Computed values

InRb2Br3 (space group C2/c, no. 15) | r²SCAN+rVV10 | electron mass (at 7° from c) 0.46 m_e | electron mass (at 7° from the normal to the bc plane) 1.4 m_e | electron mass (along b) 2.8 m_e
Cs2GeI2Br4 (space group I4/mmm) | r²SCAN+rVV10 | electron mass (in the ab plane) 0.36 m_e | electron mass (along c) 0.26 m_e